DFT results

MoTa$_{5}$ in Cmmm by r²SCAN+SOC => cell volume V (Z = 2) 210.7 Å³